1T-ZrS2 (P-3m1), electrons
functional: HSE06 + SOC
maximum PF/τ at 300 K with a Seebeck coefficient of at least 100 μV/K in magnitude: 24 ×10¹⁰ W/(m K² s)

barium tantalum vanadium oxide BaTaVO6 (P3), conduction electrons
functional: HSE06 + SOC
remark: The electrons are so heavy that they may hop rather than move in bands, which the calculation assumes
peak thermoelectric power factor per relaxation time at 300 K: 8.6 ×10¹⁰ W/(m K² s)
peak thermoelectric power factor per relaxation time at 600 K: 8.1 ×10¹⁰ W/(m K² s)
peak thermoelectric power factor per relaxation time at 900 K: 7.1 ×10¹⁰ W/(m K² s)

lead zirconium titanium oxide Pb5Zr3Ti2O15 (Cmm2), holes in the valence band
functional: r2SCAN + SOC
peak thermoelectric power factor per relaxation time at 300 K: 6.0 ×10¹⁰ W/(m K² s)
peak thermoelectric power factor per relaxation time at 600 K: 16 ×10¹⁰ W/(m K² s)
peak thermoelectric power factor per relaxation time at 900 K: 26 ×10¹⁰ W/(m K² s)

magnesium cadmium tin arsenide MgCdSn2As4 (I-4), conduction electrons
functional: r2SCAN + SOC
remark: The undoped crystal's own electrons and holes change the coefficient by 10 μV/K or more up to 10¹⁸ per cm³ at 900 K, and the second set's often at heavier doping and lower temperature too. Those values hang on the gap, and on giving electrons and holes the same relaxation time. r2SCAN usually makes a gap too narrow. HSE06 gives these bands a gap of 0.80 eV
peak thermoelectric power factor per relaxation time at 300 K: 0.84 ×10¹⁰ W/(m K² s)
peak thermoelectric power factor per relaxation time at 600 K: 2.3 ×10¹⁰ W/(m K² s)
peak thermoelectric power factor per relaxation time at 900 K: 6.3 ×10¹⁰ W/(m K² s)

Ba3Si2P4 (C2/c), holes
functional: HSE06 + SOC
peak thermoelectric power factor per relaxation time at 300 K: 8.0 ×10¹⁰ W/(m K² s)
peak thermoelectric power factor per relaxation time at 600 K: 16 ×10¹⁰ W/(m K² s)
peak thermoelectric power factor per relaxation time at 900 K: 20 ×10¹⁰ W/(m K² s)

K-Mg-Bi compound KMgBi (P4/nmm), conduction electrons
functional: r2SCAN + SOC
remark: The undoped crystal's own electrons and holes change the coefficient by 10 μV/K or more up to 10¹⁸ per cm³ at 900 K, and the second set's often at heavier doping and lower temperature too. Those values hang on the gap, and on giving electrons and holes the same relaxation time. r2SCAN usually makes a gap too narrow. HSE06 gives these bands a gap of 0.46 eV
maximum PF/τ at 900 K with a Seebeck coefficient of at least 100 μV/K in magnitude: 6.4 ×10¹⁰ W/(m K² s)

SnCd2GeP4 (I-4), holes in the valence band
functional: HSE06 + SOC
peak thermoelectric power factor per relaxation time at 300 K: 12 ×10¹⁰ W/(m K² s)
peak thermoelectric power factor per relaxation time at 600 K: 37 ×10¹⁰ W/(m K² s)
peak thermoelectric power factor per relaxation time at 900 K: 65 ×10¹⁰ W/(m K² s)

Ag5PTe2S4 (Amm2), conduction electrons
functional: HSE06 + SOC
peak thermoelectric power factor per relaxation time at 300 K: 42 ×10¹⁰ W/(m K² s)
peak thermoelectric power factor per relaxation time at 600 K: 61 ×10¹⁰ W/(m K² s)
peak thermoelectric power factor per relaxation time at 900 K: 51 ×10¹⁰ W/(m K² s)

C14H10CdN6S2 (P-1), electrons
functional: r2SCAN + SOC
peak thermoelectric power factor per relaxation time at 300 K: 8.1 ×10¹⁰ W/(m K² s)
peak thermoelectric power factor per relaxation time at 600 K: 10 ×10¹⁰ W/(m K² s)
peak thermoelectric power factor per relaxation time at 900 K: 9.4 ×10¹⁰ W/(m K² s)

Li2GeO3 (Cmc21), holes in the valence band
functional: HSE06 + SOC
peak thermoelectric power factor per relaxation time at 300 K: 27 ×10¹⁰ W/(m K² s)
peak thermoelectric power factor per relaxation time at 600 K: 35 ×10¹⁰ W/(m K² s)
peak thermoelectric power factor per relaxation time at 900 K: 33 ×10¹⁰ W/(m K² s)

CuIn2AsTe2 (I-4m2), holes
functional: r2SCAN + SOC
remark: The undoped crystal's own electrons and holes change the coefficient by 10 μV/K or more up to 10¹⁹ per cm³ at 300 K, up to 10¹⁹ at 600 K and up to 10²⁰ at 900 K, and the second set's often at heavier doping and lower temperature too. Those values, of which some even have their sign reversed, hang on the gap, and on giving electrons and holes the same relaxation time. r2SCAN usually makes a gap too narrow. HSE06 gives these bands a gap of 0.44 eV
peak thermoelectric power factor per relaxation time at 900 K: 36 ×10¹⁰ W/(m K² s)

antiperovskite Sr3SbN (Pm-3m), holes
functional: HSE06 + SOC
peak thermoelectric power factor per relaxation time at 300 K: 4.1 ×10¹⁰ W/(m K² s)
peak thermoelectric power factor per relaxation time at 600 K: 15 ×10¹⁰ W/(m K² s)
peak thermoelectric power factor per relaxation time at 900 K: 31 ×10¹⁰ W/(m K² s)

beryllium tin antimonide BeSnSb2 (I-42d), conduction electrons
functional: HSE06 + SOC
maximum PF/τ at 300 K with a Seebeck coefficient of at least 100 μV/K in magnitude: 5.1 ×10¹⁰ W/(m K² s)
maximum PF/τ at 600 K with a Seebeck coefficient of at least 100 μV/K in magnitude: 17 ×10¹⁰ W/(m K² s)
maximum PF/τ at 900 K with a Seebeck coefficient of at least 100 μV/K in magnitude: 52 ×10¹⁰ W/(m K² s)

lithium zirconium fluoride Li2ZrF6 (C2/c), holes in the valence band
functional: HSE06 + SOC
remark: The holes are so heavy that they may hop rather than move in bands, which the calculation assumes
peak thermoelectric power factor per relaxation time at 300 K: 10 ×10¹⁰ W/(m K² s)
peak thermoelectric power factor per relaxation time at 600 K: 12 ×10¹⁰ W/(m K² s)
peak thermoelectric power factor per relaxation time at 900 K: 12 ×10¹⁰ W/(m K² s)

gallium aluminum sulfide GaAlS3 (Cc), conduction electrons
functional: HSE06 + SOC
maximum PF/τ at 300 K with a Seebeck coefficient of at least 100 μV/K in magnitude: 15 ×10¹⁰ W/(m K² s)

T2-Al2MgC2, holes in the valence band
functional: HSE06 + SOC
peak thermoelectric power factor per relaxation time at 300 K: 21 ×10¹⁰ W/(m K² s)
peak thermoelectric power factor per relaxation time at 600 K: 41 ×10¹⁰ W/(m K² s)
peak thermoelectric power factor per relaxation time at 900 K: 60 ×10¹⁰ W/(m K² s)